According to r2SCAN, NaCl-type cerium arsenide (remark: the magnetic order is undecided) has a net magnetic moment of 0.00 μB/formula unit.